Calculated properties

| Crystal | Space group | Method | Result |
|---|---|---|---|
| V4O7 (vanadium oxide) | P-1 | revPBE | unit cell volume 228.6 Å³; number of formula units Z 2 |
| hexagonal close-packed Lu | - | DFT (PBE) | unit cell volume 58.12 Å³; number of atoms in the cell 2; volume per atom 29.06 Å³ |
| Li2TiO3 (lithium titanium oxide) | C2/c | DFT (PBE) | unit cell volume (Z = 4) 254.4 Å³ |
| Ni3In intermetallic | Pm-3m | TPSS | unit cell volume 50.64 Å³; number of formula units Z 1; volume per atom 12.66 Å³ |